Simulation summary

rSCAN gives rock-salt ScN a unit cell volume (Z = 4) of 90.51 Å³.
HSE06 predicts that AgCu2PS4 (space group I-42m) has a unit cell volume (Z = 2) of 301.2 Å³.